Simulation summary

Within r2SCAN, the point defect S$_{\mathrm{Se}}$ in ordered Ga$_{1.5}$Al$_{0.5}$Se$_{0.5}$Te$_{2.5}$ (space group Cm, No. 8) (1 in every 5 substituted) is found to have a lattice constant a of 13.79 Å, a lattice constant b of 4.167 Å, a lattice constant c of 12.13 Å, a mean distance from the doped site to its 2 nearest neighbours of 2.237 Å and a change in volume per atom of -0.270 %.
Within r2SCAN+D3(BJ), ordered HfS$_{0.5}$Se$_{1.5}$ (space group Pm, No. 6) is found to have a lattice constant a of 6.151 Å, a lattice constant b of 3.720 Å, a lattice constant c of 6.441 Å, a density of 7.053 g/cm³, a mean distance to the nearest neighbour of 2.603 Å and a β of the conventional cell of 90.12 °.
C$_{10}$H$_{16}$N$_2$Se$_2$ (space group P$\bar{1}$, No. 2) (at 1 GPa) was studied in HSE06+D3, where its lattice constant a equals 5.716 Å, its lattice constant b equals 7.790 Å, its lattice constant c equals 7.074 Å, its density equals 1.831 g/cm³, its mean distance to the nearest neighbour equals 1.154 Å and its mean distance from the Se site to its first shell of neighbours equals 1.899 Å.
ordered Al$_{1.5}$Ga$_{0.5}$Se$_3$ (space group Cm, No. 8) (biaxially strained by +1.5% in the (001) plane) was studied in HSE06, where its lattice constant a equals 13.38 Å, its lattice constant b equals 7.191 Å, its lattice constant c equals 7.105 Å, its density equals 3.616 g/cm³, its mean distance to the nearest neighbour equals 2.377 Å and its shortest distance from Se to its first shell of neighbours equals 2.344 Å.
Within r2SCAN, AlZnBa$_2$ (space group Imm2, No. 44) (remark: doubtful: the k-mesh, or the interpolation on it, may be too coarse) is found to have a lattice constant a of 4.065 Å, a lattice constant b of 5.781 Å and a lattice constant c of 11.12 Å.
MnFe6Ge6 (space group P6/mmm) (-1% uniaxial strain along [11-20]) was studied in r2SCAN, where its lattice constant a equals 5.010 Å, its lattice constant c equals 8.117 Å, its density equals 7.824 g/cm³, its mean distance to the nearest neighbour equals 2.518 Å, its shortest distance from Mn to its first shell of neighbours equals 2.747 Å and its longest distance from Mn to its first shell of neighbours equals 3.215 Å.
Within r2SCAN, SrCa2Al (space group P4/mmm) is found to have a lattice constant a of 3.835 Å and a lattice constant c of 10.06 Å.
Within r2SCAN, ordered Cd$_{0.5}$Zn$_{0.5}$Te (space group R3m, No. 160) is found to have a lattice constant a of 4.470 Å, a lattice constant c of 22.08 Å, a density of 5.647 g/cm³, a mean distance to the nearest neighbour of 2.697 Å and a shortest distance from Cd to another atom of 2.798 Å.